Calculated properties

r²SCAN predicts that Au₂PtSc₅ (Pbam) has a width of the photon-energy range with hyperbolic dispersion of 0.00 eV and a mean interband ε″ (800–2500 nm) of 34.

r²SCAN gives Pt₃Rb (Pmmn) a width of the photon-energy range with hyperbolic dispersion of 2.64 eV and a mean interband ε″ (800–2500 nm) of 37.

r²SCAN predicts that LaRh5Sb2 (Immm) has a width of the photon-energy range with hyperbolic dispersion of 0.00 eV and a mean interband ε″ (800–2500 nm) of 39.

r2SCAN+rVV10 gives La₃PSe₂ (C2/c) a width of the photon-energy range with hyperbolic dispersion of 0.00 eV and a mean interband ε″ (800–2500 nm) of 2.5.

r²SCAN predicts that Ga₅Rh₂La₅ (C2/m) has a width of the photon-energy range with hyperbolic dispersion of 0.00 eV and a mean interband ε″ (800–2500 nm) of 42.

r²SCAN predicts that AlZr₆O (R3̄) has a width of the photon-energy range with hyperbolic dispersion of 0.00 eV and a mean interband ε″ (800–2500 nm) of 41.

r²SCAN gives Zn₃Cu₂Ba₂ (C2/m) a width of the photon-energy range with hyperbolic dispersion of 0.00 eV and a mean interband ε″ (800–2500 nm) of 41.

r²SCAN predicts that Zn₄AuPtLa₂ (Amm2) has a width of the photon-energy range with hyperbolic dispersion of 0.00 eV and a mean interband ε″ (800–2500 nm) of 36.

r²SCAN predicts that AlGa₃Pd₄La₂ (P4̄m2) has a width of the photon-energy range with hyperbolic dispersion of 0.00 eV and a mean interband ε″ (800–2500 nm) of 40.

r²SCAN gives Nb4Sn2CN (P-3m1) a width of the photon-energy range with hyperbolic dispersion of 0.00 eV and a mean interband ε″ (800–2500 nm) of 38.

r²SCAN predicts that GaRhNb (P6₃/mmc) has a width of the photon-energy range with hyperbolic dispersion of 0.00 eV and a mean interband ε″ (800–2500 nm) of 36.

r²SCAN predicts that MgAlSi (P4/nmm) has a width of the photon-energy range with hyperbolic dispersion of 0.00 eV and a mean interband ε″ (800–2500 nm) of 28.

r²SCAN gives AlAu₂Mg₂ (P4/mbm) a width of the photon-energy range with hyperbolic dispersion of 0.00 eV and a mean interband ε″ (800–2500 nm) of 46.

r2SCAN+rVV10 predicts that TaRbTe₃ (P6₃/mmc) has a width of the photon-energy range with hyperbolic dispersion of 0.00 eV and a mean interband ε″ (800–2500 nm) of 14.

r²SCAN predicts that GaNi₄Ca₂Si₃ (P4̄m2) has a width of the photon-energy range with hyperbolic dispersion of 0.00 eV and a mean interband ε″ (800–2500 nm) of 35.

r²SCAN predicts that Al₄Cu₉Ca (I4/mcm) has a width of the photon-energy range with hyperbolic dispersion of 0.00 eV and a mean interband ε″ (800–2500 nm) of 51.